| Compound | Space group | Method | Remark | Result |
|---|---|---|---|---|
| Sm3Tb5N8 | #166 | r²SCAN | 4f levels left out | convex hull distance ΔE_hull 7 meV/atom; calculated density 9.16 g/cm3 |
| EuZn | Pm-3m | r²SCAN | - | CIELAB lightness 74; color coordinate a* 4; CIE 1976 b* coordinate -1; C*_ab 4 |